Calculated properties

Q: What does r2SCAN+SOC give for conduction electrons in Nb2 O7 Sr2 (space group Cmc2₁)?
A: The Seebeck coefficient at 600 K (doping 1e+18 per cm³) is -643 μV/K, the Seebeck coefficient at 600 K (doping 1e+19 per cm³) is -445 μV/K, the Seebeck coefficient at 600 K (doping 1e+20 per cm³) is -254 μV/K and the Seebeck coefficient at 600 K (doping 1e+21 per cm³) is -110 μV/K.

Task: estimate the r2SCAN+SOC result for p-type carriers in Ag1 Cd2 Ga1 Te4 (space group I4̄2m) (remark: The undoped crystal's own electrons and holes change the coefficient by 10 μV/K or more up to 10¹⁸ per cm³ at 900 K, and the second set's often at heavier doping and lower temperature too. Those values hang on the gap, and on giving electrons and holes the same relaxation time. r2SCAN usually makes a gap too narrow. HSE06 gives these bands a gap of 1.18 eV).
Answer: Seebeck coefficient at 600 K (doping 1e+18 per cm³) 556 μV/K, Seebeck coefficient at 600 K (doping 1e+19 per cm³) 361 μV/K, Seebeck coefficient at 600 K (doping 1e+20 per cm³) 184 μV/K and Seebeck coefficient at 600 K (doping 1e+21 per cm³) 65 μV/K